| crystal | space group | functional | result |
|---|---|---|---|
| Fd-3m La2Hf2O7(110) on F-43m ScPdSb(110) | - | r²SCAN+rVV10 | ideal work of separation (W_sep) 0.97 J m⁻²; shortest nearest-neighbor distance across the interface 1.89 Å; interface dipole -1.15 eV |
| Hf-Mn-Ir compound Hf₂MnIr | #123 | DFT (r2SCAN) | zz component of the Mn electric-field-gradient tensor in its principal axis system -2.87 ×10²¹ V/m²; EFG asymmetry (Mn) 0.00 |